Simulation summary

When VPd₂Zn [#123] is calculated with PBEsol, the volume per atom is 13.7 Å³/atom.

When NpI₂Cl₅ [#2] is calculated with HSE06, the calculated minimum direct band gap is 0.86 eV.

When MgZrZnIn [#47] is calculated with r2SCAN, the Fermi-level DOS projected onto Zr 4d orbitals (per eV per Zr atom) is 1.00, the Fermi-level DOS projected onto Zn 3d orbitals (per eV per Zn atom) is 0.009, the Fermi-level DOS projected onto In 5s orbitals (per eV per In atom) is 0.004 and the Fermi-level DOS projected onto In 5p orbitals (per eV per In atom) is 0.16.

We ran r2SCAN+rVV10 on Fm-3m Ni(110) on P3121 GeO2(10-11) (remark: this method failed a lab check: work of separation) and found that its W_sep is 2.00 J/m^2.

When B3PAsSb [Cm] is calculated with PBEsol, the longitudinal acoustic velocity (polycrystalline average) is 7.606 km s⁻¹, the isotropic aggregate VS is 4.838 km s⁻¹ and the Debye temperature ΘD from the average sound velocity is 654.5 K.

When V₃Mn [#166] is calculated with r2SCAN, the net spin moment is 0.00 μB/atom.

We ran r2SCAN+U on Cs₃MnO₃ [#2] and found that its rate of change of the band gap with pressure is -27.1 meV/GPa, its calculated dE_g/d ln V is 0.74 eV, its calculated change in the smallest direct energy gap per unit volumetric strain is 0.49 eV, its volume dependence of the magnetic moment, ∂ln m/∂ln V is 0.07 and its bulk modulus −V(∂P/∂V) is 27.5 GPa.

When K₂AuBr₇ [#139] is calculated with r2SCAN + SOC, the r2SCAN gap with SOC is 1.23 eV.